Q: What does DFT-PBEsol give for Ba4Al6O12Te in I-43m, #217?
A: The bulk modulus B_0 is 86 GPa.

Q: What does DFT-r2SCAN give for MoNi12Al3 in P4/mmm?
A: The magnetization is 0.077 T and the P(E_F) is -47 %.

Q: What does DFT-r2SCAN give for Fe5B6 in Cmmm, #65?
A: The maximum atomic magnetic moment μ_max is 1.90 Bohr magnetons, the magnetization is 1.22 T, the magnitude of the spin polarization at the Fermi level is 44 % and the magnetic energy difference ΔE = E_other − E_FM (lowest-energy other order) is 7 meV per magnetic atom.

Q: What does PET-OMat-S (machine-learned potential) give for Cd3HgS2Se2 in R3m (remark: without LO-TO splitting)?
A: The top zone-centre optical mode is 262 cm⁻¹.

Task: estimate the DFT-r2SCAN result for SrAuZn2Si in Imm2, #44.
Answer: worst-axis resistivity scaling figure of merit ρ_0 × λ 16.7 ×10⁻¹⁶ Ω m²

Task: estimate the DFT-r2SCAN result for C49 ZrSi2.
Answer: ρ 4.87 g/cm^3, energy above the convex hull of competing phases -2 meV atom⁻¹, cohesive energy (E_coh) 5.66 eV/atom and electronic DOS g(E_F) 0.21 per eV per atom
Measurements on it find a density of 4880 kg/m³ (orthorhombic).

Task: estimate the vdW-DF3-opt1 result for GaAl4AsSb4 (010) in Imm2, #44 (10.7 Å thick) (remark: doubtful: it includes the strain energy of another functional's geometry).
Answer: γ_surf 0.73 J/m²

Q: What does DFT-r2SCAN give for Mg2Pd2Au3 in C2/m?
A: The DOS at E_F with SOC is 0.31 per eV per atom.

Q: What does DFT-r2SCAN give for HfGe in Cmcm, #63 (remark: doubtful)?
A: The mean carrier speed at the Fermi energy is 4.626 10⁵ m/s.

Q: What does HSE06 + spin-orbit coupling give for electrons in YAlO3 in R-3c?
A: The S (300 K, doping 1e+18 cm⁻³) is -617 uV/K, the S (300 K, doping 1e+19 cm⁻³) is -419 uV/K, the S (300 K, doping 1e+20 cm⁻³) is -222 uV/K and the S (300 K, doping 1e+21 cm⁻³) is -67 uV/K.

Task: estimate the r2SCAN+rVV10 result for Cs2Se5 in P212121, #19.
Answer: average volume per atom 34.7 Å3/atom

Task: estimate the DFT-r2SCAN result for a solid solution of titanium in copper at a temperature of 750 K.
Answer: free energy of grain boundary segregation -0.410 eV, GB segregation energy at the energetically preferred site -0.527 eV and volume change per solute atom 5.16 Å3

Task: estimate the r2SCAN+rVV10 with HSE06 band edges result for the Rh(100)–1L MoS2 interface (remark: this method failed a lab check: a barrier's change between two contacts, against spectra).
Answer: Schottky barrier height for electrons 0.880 eV and Schottky barrier height for holes 1.20 eV

Q: What does DFT-r2SCAN give for LaPdIn4 in Cmcm?
A: The La 5d orbital occupancy per atom is 2.2, the occupied La 5d band centre relative to E_F is -2.28 eV, the La 4f orbital occupancy per atom is 0.2, the occupied La 4f band centre relative to E_F is -1.28 eV, the Pd 4d orbital occupancy per atom is 9.3 and the occupied Pd 4d band centre relative to E_F is -3.52 eV.

Task: estimate the AM05 result for Ir4NiPd3Si4 in I-42m.
Answer: calculated band gap 0.00 eV

Q: What does DFT-r2SCAN give for Nb6AlSn in Amm2, #38?
A: The interband ε_2 at 0.5 eV is 68, the interband ε_2 at 0.75 eV is 69, the interband ε_2 at 1 eV is 53, the interband ε_2 at 1.25 eV is 40, the interband ε_2 at 1.5 eV is 37 and the interband ε_2 at 2 eV is 25.